Calculated properties

crystal & system & method & overpotential of oxygen evolution [V] & free energy of the step from OH to O [eV] & free energy of adsorbed OH [eV] \\
\hline
orthorhombic CaMoO$_3$ & face: (0 0 1) & r²SCAN+U & 1.81 & 0.19 & -1.06 \\